Lu2Pd3ZnSi4 [P-4m2] / DFT (PBEsol) / volume 16.3 Å³ per atom
AlLa$_{2}$Pd$_{6}$ [P$\bar{3}$m1] / r2SCAN meta-GGA / volume 19.0 Å³ per atom
Gd$_{3}$O$_{12}$Y$_{5}$ [P1] / r2SCAN meta-GGA / volume 15.2 Å³ per atom
Cs2KRuCl6 [Fm-3m] / r²SCAN+rVV10 / volume 29.5 Å³ per atom